First-principles data

crystal, space group, system, functional, remark, result
AgGaGeO4, I-4, -, DFT (r2SCAN), signs depend on the cell's orientation, ionic part of the EO coefficient r13 1.56 pm/V; ionic part of the EO coefficient r41 0.20 pm/V; ionic part of the EO coefficient r63 0.90 pm/V; ionic part of the EO coefficient r51 0.58 pm/V
LaH2I, R-3m, -, PET-OMAD-S+D3(BJ) (machine-learned potential), -, softest optical mode frequency at q = 0 (negative if unstable) 46.43 cm-1
Cs2RhF4Cl2, I4/mmm, -, HSE03, -, maximum local spin moment 0.695 Bohr magnetons
YNbGe, P4/nmm, -, DFT (r2SCAN), -, "volume dependence of the magnetic moment, ∂ln m/∂ln V 0.04; bulk modulus B 106 GPa"
Cs2Li3At5, C2/m, +2.4% biaxial strain in the (100) plane, DFT (PBEsol), -, softest optical mode frequency at q = 0 (negative if unstable) 21.25 cm-1
InGa5BN7, R3m, -, DFT (PBEsol), -, electron effective mass 0.16 mₑ
Rh (100) on top of tetragonal GeO2 (110), -, -, r2SCAN+rVV10, -, smallest cross-interface atomic separation 1.97 Å; interface dipole potential step ΔV -1.71 eV
HfZr5Ti2, Immm, -, DFT (r2SCAN), -, calculated Eg (with SOC) 0.00 eV
ZrCu2Sn, P63/mmc, "(10-10) surface, 11.1 Å film", DFT (PBEsol), -, N(E) within ~0.2 eV of EF 0.386 states/eV per atom
Mg2Pd5Si, Pbam, -, DFT (r2SCAN), -, ratio of absorption cross-section to particle volume for a small sphere suspended in water at wavelengths of 400 to 700 nm 19 μm²/μm³; ratio of absorption cross-section to particle volume for a small sphere suspended in water at wavelengths of 700 to 1350 nm 3.4 μm²/μm³
Mg2AgSn, P4/mmm, -, DFT (r2SCAN), -, average Bader charge of Mg 1.52 e; average Bader charge of Ag -1.34 e; average Bader charge of Sn -1.71 e
VPd3Au2, Cmmm, on the lattice of TiPd3Au2, DFT (r2SCAN), -, N(E) within ~0.2 eV of EF 0.585 states/eV per atom; spin polarisation near the Fermi level 38.25 %; maximum local spin moment 1.984 Bohr magnetons